compound & symmetry & theory & result \\
\hline
Hf3Zn2Ga2 & Immm & DFT (r2SCAN) & 5d orbital population per Hf atom (occupied states) 3.3; occupied Hf 5d band centre relative to E$_{F}$ -1.93 eV; 3d orbital population per Zn atom (occupied states) 9.9; occupied Zn 3d band centre relative to E$_{F}$ -7.57 eV; 4s orbital population per Ga atom (occupied states) 1.2; occupied Ga 4s band centre relative to E$_{F}$ -7.09 eV \\
triclinic C$_{12}$H$_{10}$ClF$_{3}$O$_{3}$ & P-1 & r2SCAN+rVV10 & 2p orbital population per C atom (occupied states) 2.6; C 2p-band center vs. VBM (occupied states) -5.22 eV; 1s orbital population per H atom (occupied states) 0.7; H 1s-band center vs. VBM (occupied states) -5.33 eV; 2p orbital population per O atom (occupied states) 4.3; O 2p-band center vs. VBM (occupied states) -4.32 eV \\
triclinic C$_{18}$H$_{4}$Cl$_{4}$N$_{4}$S$_{4}$ & P-1 & r2SCAN+rVV10 & 2p orbital population per C atom (occupied states) 2.4; C 2p-band center vs. VBM (occupied states) -6.29 eV; 1s orbital population per H atom (occupied states) 0.7; H 1s-band center vs. VBM (occupied states) -7.06 eV; 2p orbital population per N atom (occupied states) 3.3; N 2p-band center vs. VBM (occupied states) -4.71 eV \\
cubic Ra$_{2}$MgMoO$_{6}$ & Fm-3m & DFT (r2SCAN) & 4d orbital population per Mo atom (occupied states) 3.4; Mo 4d-band center vs. VBM (occupied states) -3.71 eV; 2p orbital population per O atom (occupied states) 5.1; O 2p-band center vs. VBM (occupied states) -1.76 eV \\
orthorhombic La$_{2}$MnTaN$_{5}$ & Cmc2$_{1}$ & DFT (r2SCAN) & 5d orbital population per Ta atom (occupied states) 2.7; occupied Ta 5d band centre relative to E$_{F}$ -4.72 eV; 2p orbital population per N atom (occupied states) 4.0; occupied N 2p band centre relative to E$_{F}$ -4.01 eV \\
tetragonal ScRh$_{4}$Sn$_{6}$ & I-42m & DFT (r2SCAN) & 5p orbital population per Sn atom (occupied states) 2.6; occupied Sn 5p band centre relative to E$_{F}$ -3.61 eV \\
cubic Hf$_{3}$NbO & Pm-3m & DFT (r2SCAN) & 5d orbital population per Hf atom (occupied states) 2.8; occupied Hf 5d band centre relative to E$_{F}$ -2.15 eV; 4d orbital population per Nb atom (occupied states) 4.3; occupied Nb 4d band centre relative to E$_{F}$ -1.62 eV; 2p orbital population per O atom (occupied states) 4.7; occupied O 2p band centre relative to E$_{F}$ -7.92 eV \\
orthorhombic Nb$_{14}$WSb & Cmmm & DFT (r2SCAN) & 5p orbital population per Sb atom (occupied states) 3.4; occupied Sb 5p band centre relative to E$_{F}$ -4.45 eV \\
orthorhombic AcMg$_{2}$NbN$_{4}$ & Pmn2$_{1}$ & DFT (r2SCAN) & 2p orbital population per N atom (occupied states) 4.3; N 2p-band center vs. VBM (occupied states) -1.76 eV \\
C14H12Cl2N2 & P21/c & r2SCAN+rVV10 & 2p orbital population per C atom (occupied states) 2.8; C 2p-band center vs. VBM (occupied states) -4.80 eV; 1s orbital population per H atom (occupied states) 0.7; H 1s-band center vs. VBM (occupied states) -5.31 eV; 2p orbital population per N atom (occupied states) 3.1; N 2p-band center vs. VBM (occupied states) -4.14 eV \\
hexagonal Ti$_{3}$Si & P6$_{3}$/mmc & DFT (r2SCAN) & 3d orbital population per Ti atom (occupied states) 3.0; occupied Ti 3d band centre relative to E$_{F}$ -1.61 eV; 3p orbital population per Si atom (occupied states) 3.3; occupied Si 3p band centre relative to E$_{F}$ -3.49 eV \\
monoclinic Mg$_{6}$Ag$_{5}$Ge & P2/m & DFT (r2SCAN) & 4d orbital population per Ag atom (occupied states) 9.9; occupied Ag 4d band centre relative to E$_{F}$ -5.48 eV; 4s orbital population per Ge atom (occupied states) 1.8; occupied Ge 4s band centre relative to E$_{F}$ -8.53 eV; 4p orbital population per Ge atom (occupied states) 4.1; occupied Ge 4p band centre relative to E$_{F}$ -2.98 eV \\
tetragonal Sr$_{2}$Au$_{4}$In$_{3}$Sn & P-4m2 & DFT (r2SCAN) & 5d orbital population per Au atom (occupied states) 9.7; occupied Au 5d band centre relative to E$_{F}$ -4.90 eV; 5s orbital population per In atom (occupied states) 1.5; occupied In 5s band centre relative to E$_{F}$ -5.63 eV; 5p orbital population per In atom (occupied states) 2.5; occupied In 5p band centre relative to E$_{F}$ -2.83 eV \\
orthorhombic RbNaVTe$_{3}$ & Cmcm & r2SCAN+rVV10 & 4p orbital population per Rb atom (occupied states) 6.0; Rb 4p-band center vs. VBM (occupied states) -11.49 eV; 3d orbital population per V atom (occupied states) 3.8; V 3d-band center vs. VBM (occupied states) -1.64 eV; 5s orbital population per Te atom (occupied states) 1.8; Te 5s-band center vs. VBM (occupied states) -10.49 eV \\
La3Pd3Te4 & I-43d & r2SCAN+rVV10 & 5s orbital population per Te atom (occupied states) 1.7; occupied Te 5s band centre relative to E$_{F}$ -12.90 eV; 5p orbital population per Te atom (occupied states) 4.3; occupied Te 5p band centre relative to E$_{F}$ -4.54 eV \\
SrAg7F12 & Cm & DFT (r2SCAN) & 4d orbital population per Ag atom (occupied states) 9.7; occupied Ag 4d band centre relative to E$_{F}$ -1.98 eV; 2p orbital population per F atom (occupied states) 5.7; occupied F 2p band centre relative to E$_{F}$ -3.98 eV \\
triclinic Cs$_{4}$Th$_{2}$(P$_{2}$S$_{6}$)$_{3}$ & P-1 & r2SCAN+rVV10 & 5p orbital population per Cs atom (occupied states) 6.0; Cs 5p-band center vs. VBM (occupied states) -7.26 eV; 6d orbital population per Th atom (occupied states) 2.2; 5f orbital population per Th atom (occupied states) 0.6; Th 5f-band center vs. VBM (occupied states) -1.38 eV; 3p orbital population per P atom (occupied states) 2.9 \\
orthorhombic Y$_{3}$RuGe$_{2}$ & Pnma & DFT (r2SCAN) & 4p orbital population per Ge atom (occupied states) 3.1; occupied Ge 4p band centre relative to E$_{F}$ -2.24 eV \\
orthorhombic Ni$_{6}$Be$_{5}$B & Cmmm & DFT (r2SCAN) & 3d orbital population per Ni atom (occupied states) 8.8; occupied Ni 3d band centre relative to E$_{F}$ -2.76 eV; 2p orbital population per B atom (occupied states) 2.6; occupied B 2p band centre relative to E$_{F}$ -5.09 eV \\
monoclinic Ti$_{3}$VIr$_{6}$ & P2$_{1}$/m & DFT (r2SCAN) & 3d orbital population per Ti atom (occupied states) 2.8; occupied Ti 3d band centre relative to E$_{F}$ -2.67 eV; 3d orbital population per V atom (occupied states) 3.8; occupied V 3d band centre relative to E$_{F}$ -2.41 eV; 5d orbital population per Ir atom (occupied states) 7.9; occupied Ir 5d band centre relative to E$_{F}$ -3.50 eV \\
SrYAuSe3 & Cmcm & r2SCAN+rVV10 & 4d orbital population per Y atom (occupied states) 1.9; 5d orbital population per Au atom (occupied states) 9.6; Au 5d-band center vs. VBM (occupied states) -4.03 eV; 4p orbital population per Se atom (occupied states) 4.9; Se 4p-band center vs. VBM (occupied states) -2.73 eV \\
orthorhombic ZrFe$_{5}$B$_{2}$ & Immm & DFT (r2SCAN) & 4d orbital population per Zr atom (occupied states) 3.1; occupied Zr 4d band centre relative to E$_{F}$ -2.66 eV; 3d orbital population per Fe atom (occupied states) 6.7; occupied Fe 3d band centre relative to E$_{F}$ -2.82 eV; 2p orbital population per B atom (occupied states) 2.8; occupied B 2p band centre relative to E$_{F}$ -3.98 eV \\
triclinic AuBr$_2$Cl$_6$Cs & P1 & r2SCAN+rVV10 & 5p orbital population per Cs atom (occupied states) 6.0; Cs 5p-band center vs. VBM (occupied states) -6.56 eV; 5d orbital population per Au atom (occupied states) 9.0; Au 5d-band center vs. VBM (occupied states) -3.90 eV; 4p orbital population per Br atom (occupied states) 4.9; Br 4p-band center vs. VBM (occupied states) -1.90 eV \\
tetragonal Ti$_{2}$Fe$_{5}$AlB$_{2}$ & P4/mbm & DFT (r2SCAN) & 2p orbital population per B atom (occupied states) 2.7; occupied B 2p band centre relative to E$_{F}$ -4.19 eV \\
tetragonal YRhSb$_{2}$ & P4/nmm & DFT (r2SCAN) & 4d orbital population per Y atom (occupied states) 2.2; occupied Y 4d band centre relative to E$_{F}$ -2.91 eV; 4d orbital population per Rh atom (occupied states) 8.5; occupied Rh 4d band centre relative to E$_{F}$ -2.92 eV; 5s orbital population per Sb atom (occupied states) 1.6; occupied Sb 5s band centre relative to E$_{F}$ -9.87 eV \\
Ag2BiPuSe4 & P2/m & DFT (r2SCAN) & 5f orbital population per Pu atom (occupied states) 5.4; Pu 5f-band center vs. VBM (occupied states) -0.85 eV; 4p orbital population per Se atom (occupied states) 4.6; Se 4p-band center vs. VBM (occupied states) -3.03 eV \\
EuThPd2 & P21/m & DFT (r2SCAN) & 5d orbital population per Eu atom (occupied states) 1.5; occupied Eu 5d band centre relative to E$_{F}$ -1.99 eV; 4f orbital population per Eu atom (occupied states) 6.8; occupied Eu 4f band centre relative to E$_{F}$ -0.37 eV; 6d orbital population per Th atom (occupied states) 2.7; occupied Th 6d band centre relative to E$_{F}$ -2.61 eV \\
tetragonal CaAgBi$_{2}$ & P4/nmm & r2SCAN+rVV10 & 4d orbital population per Ag atom (occupied states) 9.9; occupied Ag 4d band centre relative to E$_{F}$ -4.88 eV; 6s orbital population per Bi atom (occupied states) 1.9; occupied Bi 6s band centre relative to E$_{F}$ -10.87 eV; 6p orbital population per Bi atom (occupied states) 3.8; occupied Bi 6p band centre relative to E$_{F}$ -2.40 eV \\
monoclinic CuCo$_{3}$(PO$_{4}$)$_{4}$ & Pm & r2SCAN+U & 3d orbital population per Cu atom (occupied states) 9.1; Cu 3d-band center vs. VBM (occupied states) -3.76 eV; 3d orbital population per Co atom (occupied states) 6.8; Co 3d-band center vs. VBM (occupied states) -4.71 eV; 3p orbital population per P atom (occupied states) 1.0; P 3p-band center vs. VBM (occupied states) -5.16 eV \\
rhombohedral Na$_{6}$Ca$_{3}$P$_{4}$S$_{16}$ & R3m & DFT (r2SCAN) & 3p orbital population per P atom (occupied states) 2.8; 3p orbital population per S atom (occupied states) 4.8; S 3p-band center vs. VBM (occupied states) -2.13 eV \\
monoclinic NaLiIn$_{2}$I$_{4}$ & P2/m & r2SCAN+rVV10 & 5s orbital population per In atom (occupied states) 1.9; In 5s-band center vs. VBM (occupied states) -3.26 eV; 5p orbital population per In atom (occupied states) 1.0; 5p orbital population per I atom (occupied states) 5.4; I 5p-band center vs. VBM (occupied states) -2.58 eV \\
rhombohedral Pb$_{4}$CdF$_{10}$ & R-3m & DFT (r2SCAN) & 6s orbital population per Pb atom (occupied states) 1.9; Pb 6s-band center vs. VBM (occupied states) -4.28 eV; 6p orbital population per Pb atom (occupied states) 0.7; Pb 6p-band center vs. VBM (occupied states) -3.32 eV; 4d orbital population per Cd atom (occupied states) 10; Cd 4d-band center vs. VBM (occupied states) -5.84 eV \\